With r2SCAN meta-GGA, we obtain for Mg$_2$ScTaO$_6$ (No. 146) (at 600 K) a lattice thermal conductivity (a) of 4.1 W/(m K), a lattice thermal conductivity (b) of 4.1 W/(m K) and a lattice thermal conductivity (c) of 4.0 W/(m K).
With r2SCAN meta-GGA, we obtain for Cu2HfTe3 (C2/m) (at 300 K) a lattice thermal conductivity of 2.4 W/(m K), an isotopically pure lattice thermal conductivity of 2.4 W/(m K), a lattice thermal conductivity in 100 nm grains of 1.5 W/(m K), a lattice thermal diffusivity of 1.5 mm²/s, an isochoric heat capacity of 1.60 MJ/(m³ K) and a heat capacity weighted anharmonic linewidth percent of frequency of 2.3.